MnNi₂Te₃ [P2₁/m] by r²SCAN+rVV10 (remark: the magnetic order is undecided) -> net magnetic moment 2.50 μB/formula unit
O₇Ru₂Ti [P4₂/mnm] by r²SCAN+rVV10 -> net magnetic moment 0.00 μB per formula unit